Computed values

Calculations on ScGa2AlN4 (Pm) with SevenNet-l3i5 (machine-learned potential) yield a conventional cell volume of 97.16 Å³ and a number of atoms in the cell of 8.